Simulation summary

Pm-3m RuAl(111) on P-6m2 GaSe(0001) by r²SCAN+rVV10 (remark: this method failed a lab check: work of separation) => W_sep 0.972 J/m2
ordered Mg0.8Zn0.2Pd3 (P4/mmm, #123) by r²SCAN => volume per atom 15.1 Å3/atom
Sc2Mn3Ni (C2/m, #12) by r²SCAN => worst-axis ρ0λ 27.3 ×10⁻¹⁶ Ω m²
TaAlGe (F222, #22) by r²SCAN (remark: metallic, and in good metals electrons carry most of the heat) => bulk/shear modulus ratio 1.71, vl 5.40 km s⁻¹, vt 3.10 km s⁻¹, mean sound speed 3.44 km s⁻¹, θD 406 K, glass limit of κ_lat 1.0 W m⁻¹ K⁻¹
V6Cr2Ga (C2/m, #12) by r²SCAN => normalized volume derivative of the magnetic moment, (V/M)(dM/dV) 5.51, bulk modulus 122 GPa
CuSbN2 (I-42d, #122) by PET-OMAD-S (machine-learned potential) => elastic stiffness coefficient c44 49.19 GPa, Poisson's ratio νH in the Hill approximation 0.381, polycrystalline longitudinal elastic wave velocity vl 5.184 km s⁻¹, polycrystalline transverse sound velocity 2.275 km s⁻¹, Debye temperature ΘD from the average sound velocity 324.1 K
CuCr5Se8 (F-43m), at 300 K by r²SCAN => ω at 50% κph accumulation (100 nm grains) 50 cm⁻¹, ω at 90% κph accumulation (100 nm grains) 113 cm⁻¹
TlCd(NO2)3 (R3), Tb on Cd's site by r²SCAN with HSE06 band edges (remark: further charges may be stable) => E_ZPL (hole capture, initial charge 0) 2.46 eV, average vibrational quantum for hole capture by a center of charge 0 86 meV, full width at half maximum of the emission band at 300 K for hole capture at charge 0 0.84 eV